With GGA-PBE, we obtain for Mg₂CdZn₅Te₈ (R3m, rhombohedral) a volume of the conventional unit cell (hexagonal axes) of 1514 Å³ and a number of formula units Z of 3.

With GGA-PBEsol, we obtain for Na₄BrCl₃ (Amm2, orthorhombic) a volume of the conventional unit cell of 512.9 Å³ and a number of formula units Z of 2.

Calculations on ScNiRhSi₃ (I4/mmm, tetragonal) with r2SCAN meta-GGA yield a volume of the conventional unit cell (24 atoms) of 356.4 Å³.

Calculations on ScAlN₂ (Cm, monoclinic) with PET-OMAD-S (machine-learned potential) yield a volume of the conventional unit cell of 280.8 Å³ and a number of formula units Z of 6.

Calculations on Ni₂ZnSn₄ (R-3m, rhombohedral) with PET-OMat-S (machine-learned potential) yield a volume of the conventional unit cell (hexagonal axes, Z = 3) of 421.5 Å³.

With r2SCAN+D3(BJ)-ATM, we obtain for ScIn₂AlO₆ (Cm, monoclinic) a volume of the conventional unit cell (Z = 2) of 234.2 Å³.

With r2SCAN+rVV10, we obtain for CdAlCl4 (P-1) a volume of the conventional unit cell of 320.2 Å³ and a number of atoms in the cell of 12.

Calculations on Rb₂NiBi₂ (Cmcm, orthorhombic) with GGA-PBEsol yield a volume of the conventional unit cell (Z = 4) of 693.1 Å³.